Task: estimate the r²SCAN result for Be2SrAs2 in P-3m1.
Answer: unit cell volume 95.93 Å³, number of atoms in the cell 5 and volume per atom 19.19 Å³

Task: estimate the AM05 result for cubic strontium titanium oxide.
Answer: unit cell volume (Z = 1) 59.45 Å³

Q: What does MACE-MPA-0 (machine-learned potential) give for Sc3RuPt2 in P4/mmm?
A: The unit cell volume is 104.0 Å³, the number of atoms in the cell is 6 and the volume per atom is 17.33 Å³.

Q: What does r²SCAN give for Al in Fm-3m?
A: The unit cell volume (4 atoms) is 63.70 Å³.

Q: What does GGA-PBEsol give for BaCaMgTe3 in Cmcm?
A: The cell volume is 794.4 Å³ and the number of formula units Z is 4.

Task: estimate the r²SCAN+rVV10 result for C12H12Cl2N2Pt in C2/c.
Answer: unit-cell volume 1196 Å³ and number of atoms in the cell 116

Task: estimate the GFN1-xTB (tight binding) result for Ge3Si2C in P3m1.
Answer: volume of the conventional unit cell (6 atoms) 115.9 Å³

Q: What does GGA-PBEsol give for PbZnSeTe in R3m?
A: The unit cell volume (hexagonal axes) is 304.6 Å³ and the number of formula units Z is 3.

Task: estimate the r²SCAN+D3(BJ)-ATM result for CsO in Cmce.
Answer: unit cell volume (16 atoms) 414.7 Å³ and volume per atom 25.92 Å³

Task: estimate the GGA-PBE result for HfNbCN in R3m.
Answer: volume of the unit cell (hexagonal axes, Z = 3) 139.0 Å³ and volume per atom 11.59 Å³

Q: What does r²SCAN give for ordered W0.2Mo0.8 in C2/m?
A: The cell volume V (10 atoms) is 157.5 Å³.

Q: What does GGA-PBEsol give for CrPb in P213 (remark: not the ground state)?
A: The volume of the unit cell (8 atoms) is 163.6 Å³.